Calculated properties

1L-PtSeTe/1L-WTeS by HSE06 with r2SCAN's spin-orbit shift -> calculated band gap of WTeS 1.65 eV, calculated band gap of PtSeTe 1.13 eV
1L-WSeS/1L-MoS$_{2}$ by HSE06 with r2SCAN's spin-orbit shift -> calculated band gap of MoS$_{2}$ 2.07 eV, calculated band gap of WSeS 1.90 eV
1L-ZrS$_{3}$/1L-GaSe by HSE06 with r2SCAN's spin-orbit shift -> calculated band gap of GaSe 2.98 eV, calculated band gap of ZrS$_{3}$ 2.01 eV
MoSSe on MoSe2 by HSE06 with r2SCAN's spin-orbit shift -> calculated band gap of MoSe$_{2}$ 1.795 eV, calculated band gap of MoSSe 1.938 eV
1L-MoSi$_{2}$N$_{4}$/1L-PtSe$_{2}$ by HSE06 with r2SCAN's spin-orbit shift -> calculated band gap of PtSe$_{2}$ 1.741 eV, calculated band gap of MoSi$_{2}$N$_{4}$ 2.396 eV
1L-PtTeS/1L-HfS$_{2}$ by HSE06 with r2SCAN's spin-orbit shift -> calculated band gap of HfS$_{2}$ 2.01 eV, calculated band gap of PtTeS 1.23 eV
1L-PtSTe/1L-W$_{0.25}$Mo$_{0.75}$Se$_{2}$ by HSE06 with r2SCAN's spin-orbit shift -> calculated band gap of W0.25Mo0.75Se2 1.776 eV, calculated band gap of PtSTe 1.230 eV
1L-LaOCl/1L-GaGeTe by HSE06 with r2SCAN's spin-orbit shift -> calculated band gap of GaGeTe 1.58 eV, calculated band gap of LaOCl 5.90 eV